First-principles data

At the r2SCAN level, yttrium manganese silicide (YMn4Si2) (space group P42/mnm) shows a magnetic moment of 0.0 μB per atom.